Simulation summary

Task: estimate the r2SCAN meta-GGA result for Au₄AgIn (C2/m) (+1.6% uniaxial strain along [001]).
Answer: longest Ag bond length in the first coordination shell 3.003 Å and mean transverse strain ε_trans -0.745 %